First-principles data

[TM] Mg₃Hf₂Ru (P4/mmm): cell volume = 119.3 Å³, number of atoms in the cell = 6
[PBEsol] GaAl₆P₄As₃ (R3m): cell volume (hexagonal axes, 42 atoms) = 900.6 Å³
[BLYP] PtCuAl₂ (P4mm): cell volume = 62.24 Å³, number of formula units Z = 1, volume per atom = 15.56 Å³
[r²SCAN] Y4Zn3Al (R-3m): cell volume (hexagonal axes, Z = 3) = 549.8 Å³
[PBEsol+D3] cubic KCdF3 (Pm-3m): cell volume = 83.54 Å³, number of atoms in the cell = 5
[r²SCAN+SOC] NbVPt₃Zn (I4/mmm): cell volume = 354.7 Å³, number of formula units Z = 4
[r²SCAN] BaLaPd2O4 (P4/mmm): cell volume = 121.6 Å³, number of atoms in the cell = 8
[PET-OMat-S (machine-learned potential)] Heusler Ni₂MnIn: cell volume (16 atoms) = 220.5 Å³, volume per atom = 13.78 Å³